{"formula": "potassium lithium tin telluride K2Li2SnTe4", "sg": "Fmm2", "xc": "LDA", "electron band mass [m0]": 0.40}
{"formula": "potassium indium oxide KInO2", "sg": "P6_3/mmc", "xc": "LDA (VWN)", "electron band mass [m0]": 0.30}
{"formula": "monoclinic CBr4", "sg": "C2/c", "case": "at 4 GPa", "xc": "LDA", "electron band mass [m0]": 1.68}
{"formula": "Rb3AsSe16", "sg": "Fd-3", "xc": "r2SCAN+rVV10", "electron band mass [m0]": 1.90}
{"formula": "W3S5Se", "sg": "P3m1", "xc": "optPBE-vdW", "electron band mass [m0]": 0.47}
{"formula": "barium manganese sulfide Ba2MnS3", "sg": "Pnma", "xc": "r2SCAN+rVV10", "electron band mass [m0]": 0.63}
{"formula": "Sr2PtTeO6", "sg": "C2/m", "xc": "r²SCAN", "electron band mass [m0]": 2.40}
{"formula": "AgCuP2S6", "sg": "C2/c", "xc": "r²SCAN", "electron band mass [m0]": 1.60}
{"formula": "high carnegieite (NaAlSiO4)", "xc": "r²SCAN", "electron band mass [m0]": 0.52}
{"formula": "indium(III) telluride", "sg": "I4_1md", "xc": "r²SCAN", "electron band mass [m0]": 0.44, "experiment": "In2Te3 (F-43m): electron mass = 0.7 m_e (300 K)"}
{"formula": "lanthanum palladium fluoride LaPdF7", "sg": "P2_1/c", "xc": "r²SCAN", "electron band mass [m0]": 16.00}
{"formula": "GeCl3", "sg": "R-3", "xc": "HSE06+D3", "electron band mass [m0]": 1.49}
{"formula": "C4H4N6S2", "sg": "C2/c", "case": "at 4 GPa", "xc": "rVV10", "remark": "doubtful: two programs disagree under rVV10", "electron band mass [m0]": 3.28}
{"formula": "In5S5Br", "sg": "Pmn2_1", "xc": "r²SCAN", "electron band mass [m0]": 0.55}
{"formula": "LiInSiF6", "sg": "P312", "xc": "r²SCAN", "electron band mass [m0]": 0.88}
{"formula": "Na3Cu3P2Se2S6", "sg": "P1", "xc": "r²SCAN", "electron band mass [m0]": 0.33}
{"formula": "potassium copper mercury sulfide KCuHgS2", "sg": "P2/c", "xc": "r2SCAN+rVV10", "electron band mass [m0]": 0.52}
{"formula": "rubidium sodium cadmium fluoride RbNa2Cd2F7", "sg": "I4/mmm", "xc": "r²SCAN", "electron band mass [m0]": 0.51}
{"formula": "sodium cadmium telluride Na2CdTe2", "sg": "Ibam", "xc": "r2SCAN+rVV10", "electron band mass [m0]": 0.21}
{"formula": "C8H12Br2N5ORe", "sg": "P-1", "xc": "r2SCAN+rVV10", "electron band mass [m0]": 15.00}
{"formula": "MgSiAsP", "sg": "C2", "case": "C2 order", "xc": "PBEsol", "electron band mass [m0]": 0.36}
{"formula": "ordered Al1.5Ga0.5SSe2", "sg": "Cm", "xc": "r²SCAN", "remark": "doubtful", "electron band mass [m0]": 0.44}
{"formula": "ordered Rb0.5Cs0.5Au2P", "sg": "I-4m2", "xc": "r²SCAN", "remark": "doubtful", "electron band mass [m0]": 0.23}
{"formula": "RhPTe", "sg": "Pca2_1", "xc": "r²SCAN", "electron band mass [m0]": 1.10}